Simulation summary

| crystal | symmetry | theory | result |
|---|---|---|---|
| ordered BeSe0.4Te0.6 | I-4m2 | PBEsol+D3(BJ) | volume of the conventional unit cell (20 atoms) 385.5 Å³ |
| AgCoLa2 | P2_1/m | r²SCAN | volume of the conventional unit cell 203.5 Å³; number of atoms in the cell 8 |
| tetragonal SrHfO3 | I4/mcm | MACE-MPA-0+D3(BJ) (machine-learned potential) | volume of the conventional unit cell (Z = 4) 274.0 Å³; volume per atom 13.70 Å³ |
| C49 TiSi2 | Cmcm | vdW-DF-cx | volume of the conventional unit cell (Z = 4) 169.4 Å³ |
| AgScP2S6 | P-31c | PBE | volume of the conventional unit cell 504.4 Å³; number of formula units Z 2 |
| MgGaS2Cl | P321 | r2SCAN+rVV10 | volume of the conventional unit cell 1525 Å³; number of formula units Z 14 |
| Mg3Ca5Si4 | P-43m | r²SCAN | volume of the conventional unit cell 322.1 Å³; number of atoms in the cell 12 |
| Bi2LaO4I | P4/mmm | PBEsol | volume of the conventional unit cell (8 atoms) 152.3 Å³ |